Computed values

r²SCAN gives tetragonal Ti<sub>2</sub>CoAg intermetallic [I4/mmm] (remark: doubtful) a stiffness matrix element C13 of 111.0 GPa, a stiffness matrix element C33 of 150.9 GPa, a stiffness matrix element C44 of 74.92 GPa, a largest single-site spin moment (m<sub>max</sub>) of 1.321 μ_B, a Poisson's ratio ν<sub>H</sub> in the Hill approximation of 0.330 and a longitudinal sound speed in the polycrystalline material of 4.979 km/s. r²SCAN predicts that PtPd2Al [P4/mmm] has a stiffness matrix element C13 of 175.4 GPa, a stiffness matrix element C33 of 265.8 GPa, a stiffness matrix element C44 of 100.1 GPa, a Poisson's ratio ν<sub>H</sub> in the Hill approximation of 0.346, a longitudinal sound speed in the polycrystalline material of 4.905 km/s and a transverse acoustic velocity v<sub>T</sub> in polycrystalline form of 2.378 km/s. WC gives rhombohedral yttrium indium sulfide YInS<sub>2</sub> [R-3m] a stiffness matrix element C13 of 34.46 GPa, a stiffness matrix element C33 of 100.5 GPa, a stiffness matrix element C44 of 30.64 GPa, a Poisson's ratio ν<sub>H</sub> in the Hill approximation of 0.261, a longitudinal sound speed in the polycrystalline material of 4.482 km/s and a transverse acoustic velocity v<sub>T</sub> in polycrystalline form of 2.549 km/s. r²SCAN predicts that tetragonal Mg<sub>2</sub>TiPb intermetallic [P4/mmm] has a stiffness matrix element C13 of 34.53 GPa, a stiffness matrix element C33 of 121.6 GPa, a stiffness matrix element C44 of 49.81 GPa, a Poisson's ratio ν<sub>H</sub> in the Hill approximation of 0.227, a longitudinal sound speed in the polycrystalline material of 4.550 km/s and a transverse acoustic velocity v<sub>T</sub> in polycrystalline form of 2.706 km/s. AM05 predicts that rhombohedral BaMgAg<sub>2</sub> intermetallic [R-3m] has a stiffness matrix element C13 of 19.71 GPa, a stiffness matrix element C33 of 52.56 GPa, a stiffness matrix element C44 of 16.03 GPa, a Poisson's ratio ν<sub>H</sub> in the Hill approximation of 0.277, a longitudinal sound speed in the polycrystalline material of 3.371 km/s and a transverse acoustic velocity v<sub>T</sub> in polycrystalline form of 1.872 km/s. GGA-PBEsol predicts that tetragonal BaLiSeF [P4/nmm] has a stiffness matrix element C13 of 33.27 GPa, a stiffness matrix element C33 of 54.03 GPa, a stiffness matrix element C44 of 33.30 GPa, a Poisson's ratio ν<sub>H</sub> in the Hill approximation of 0.253, a longitudinal sound speed in the polycrystalline material of 4.070 km/s and a transverse acoustic velocity v<sub>T</sub> in polycrystalline form of 2.341 km/s. rVV10 gives trigonal hafnium tin platinum sulfide HfSnPtS<sub>6</sub> [P3m1] a stiffness matrix element C13 of 17.92 GPa, a stiffness matrix element C33 of 37.00 GPa, a stiffness matrix element C44 of 11.83 GPa and a Poisson's ratio ν<sub>H</sub> in the Hill approximation of 0.249. GGA-PBEsol predicts that GaGeIO6 [P312] has a stiffness matrix element C13 of 59.66 GPa, a stiffness matrix element C33 of 119.2 GPa, a stiffness matrix element C44 of 38.92 GPa, a Poisson's ratio ν<sub>H</sub> in the Hill approximation of 0.321, a longitudinal sound speed in the polycrystalline material of 5.516 km/s and a transverse acoustic velocity v<sub>T</sub> in polycrystalline form of 2.831 km/s. r²SCAN gives tetragonal calcium lanthanum selenide CaLaSe<sub>2</sub> [P4/mmm] a stiffness matrix element C13 of 19.03 GPa, a stiffness matrix element C33 of 145.5 GPa, a stiffness matrix element C44 of 24.68 GPa, a Poisson's ratio ν<sub>H</sub> in the Hill approximation of 0.255, a longitudinal sound speed in the polycrystalline material of 4.688 km/s and a transverse acoustic velocity v<sub>T</sub> in polycrystalline form of 2.690 km/s. GGA-PBEsol gives MnAgTl2Te4 [I-42m] a stiffness matrix element C13 of 31.45 GPa, a stiffness matrix element C33 of 38.16 GPa, a stiffness matrix element C44 of 13.46 GPa, a largest single-site spin moment (m<sub>max</sub>) of 3.859 μ_B, a Poisson's ratio ν<sub>H</sub> in the Hill approximation of 0.384 and a longitudinal sound speed in the polycrystalline material of 2.675 km/s. r²SCAN gives tetragonal ordered In<sub>0.5</sub>Al<sub>0.5</sub>BP<sub>2</sub> [I-42m] a stiffness matrix element C13 of 69.92 GPa, a stiffness matrix element C33 of 230.8 GPa, a stiffness matrix element C44 of 85.36 GPa, a Poisson's ratio ν<sub>H</sub> in the Hill approximation of 0.229, a theoretical Vickers hardness (H<sub>v</sub>, empirical model) of 10.91 GPa and a longitudinal sound speed in the polycrystalline material of 7.603 km/s.